Simulation summary

PbBiAsO₅ [P1̄] | HSE06 hybrid DFT | crystal density 7.047 g/cc | average nearest-neighbor distance 1.873 Å | unit-cell edge length a 6.132 Å | b 7.176 Å | c 7.154 Å | mean interatomic distance between arsenic and its 4 nearest neighbouring atoms 1.688 Å
Mn2SnBi [Pnma] | r2SCAN meta-GGA | crystal density 8.07 g/cc | cohesive energy (E_coh) 3.01 eV/atom | N(E_F) 0.33 per eV per atom
half-Heusler MgCuSb [F-43m], -1.5% biaxial strain in the (001) plane | r2SCAN meta-GGA | crystal density 5.976 g/cc | average nearest-neighbor distance 2.665 Å | minimum distance from Sb to its nearest neighbors 2.665 Å | maximum first-shell bond length around antimony 2.665 Å | lattice strain perpendicular to the (001) planes 1.425 %
BaCuAlSi₂S₇ [P6₁] | r2SCAN meta-GGA | crystal density 3.20 g/cc | cohesive energy (E_coh) 4.44 eV/atom
a-(TiO₂)₀.₄₆₂(Nb₂O₅)₀.₂(Ta₂O₅)₀.₁₈₅(Bi₂O₃)₀.₁₅₄ | r²SCAN+rVV10 (remark: a learned potential made the glass) | volumetric mass density 6.01 g/cc
ScZrCr₄ [I4̄m2] | r2SCAN meta-GGA | crystal density 5.54 g/cc
LiSn(PO₄)(OH) [P1̄] | r2SCAN meta-GGA | crystal density 3.67 g/cc | decomposition energy (negative if stable) 72 meV atom⁻¹ | cohesive energy (E_coh) 4.73 eV/atom
a-Al₀.₄₅B₀.₃₉Si₀.₁₆O₀.₆₉N₀.₅₉ | r²SCAN+rVV10 (remark: a learned potential made the glass) | mass per unit volume 2.692 g/cc | Young's modulus (Y) 141 GPa | mean cation coordination number 3.76 | average bond length 1.693 Å | per-atom formation energy -2.02 eV/atom
Hf3WSe5Te3 [P3m1] | r²SCAN+rVV10 | crystal density 8.021 g/cc | average nearest-neighbor distance 2.704 Å | unit-cell edge length a 3.730 Å | c 25.72 Å | average distance from the W site to its 6 nearest neighbors 2.678 Å
AgCuNiO₄ [P2/m] | r2SCAN meta-GGA | crystal density 5.66 g/cc | decomposition energy (negative if stable) 10 meV atom⁻¹ | cohesive energy (E_coh) 3.93 eV/atom
AuS₂Cl [C222₁] | HSE06+D3 | crystal density 4.885 g/cc | average nearest-neighbor distance 2.156 Å | unit-cell edge length a 8.212 Å | b 10.93 Å | c 4.490 Å | average distance from the Cl site to its 2 nearest neighbors 2.466 Å
MnNi₂ [Immm] | r²SCAN+rVV10 | crystal density 8.49 g/cc | cohesive energy (E_coh) 4.56 eV/atom | N(E_F) 0.885 per eV per atom
Zr₅₃Nb₂₂B₂₅ amorphous alloy (at.%) | r2SCAN meta-GGA (remark: a learned potential made the glass) | volumetric mass density 6.64 g/cc
Sc₃Zr₂Fe₂ [C2/m] | r2SCAN meta-GGA | crystal density 5.08 g/cc
amorphous As16Ge14Si11Se59 | a learned potential | density (d) 3.813 g/cc | atomic number density ρ_0 31.960 atoms/nm³ | mean coordination number ⟨r⟩ 2.664
Y2Rh2Sn [P4/mbm] | r2SCAN meta-GGA | crystal density 7.96 g/cc | decomposition energy (negative if stable) 81 meV atom⁻¹ | cohesive energy (E_coh) 5.31 eV/atom | N(E_F) 0.75 per eV per atom